Computed values

rhombohedral PbSi2Sn (space group No. 160) | LDA | density of states within about 0.4 eV of the Fermi level 0.220 states/eV per atom
orthorhombic Ba5BiGe2 (space group No. 69), Si at the Ge position, 1 of 8 replaced | PBEsol | density of states within about 0.4 eV of the Fermi level 0.571 states/eV per atom